Ag6VF12 (silver vanadium fluoride) in R-3, (11-20) surface, Ag-terminated, with F and AgF beneath, from the bulk band edges by r2SCAN → surface ionization energy 6.3 eV